Calculated properties

formula  symmetry  system  observed  method  remark  effective mass of electrons [m₀]
H5As3O10 (triarsenic acid)  No. 2  -  -  r²SCAN+rVV10  -  0.54
InS (indium monosulfide)  No. 194  under 8 GPa  InS (orthorhombic, Pnnm) at ambient pressure: electron mass = 0.4 m_e  PBEsol+D3(BJ)  doubtful  0.14
Au1 Br6 Cs2 Mn1  No. 139  -  -  r²SCAN+U+rVV10  -  0.54
Li1 Np1 Se3 Tl1  No. 63  -  -  r²SCAN+rVV10  -  3.20
Cs2 O4 Zn3  No. 72  -  -  r2SCAN  -  0.38
H2TeO4 (metatelluric acid)  No. 14  -  -  r²SCAN+rVV10  -  0.59
TaP2O7  Pa-3  -  -  r2SCAN  -  2.30
Ag4 Co1 F7  No. 2  -  -  r²SCAN+U  -  30.00
Ag1 Pu2 Rb1 S4  No. 63  -  -  r²SCAN+rVV10  -  4.80
FrAsTeO6  P312  -  -  r2SCAN  -  0.49
La1 S6 Sr2 U1  No. 14  -  -  r²SCAN+rVV10  -  7.10
O8 Pd3 Sr2  No. 166  -  -  r2SCAN  -  2.20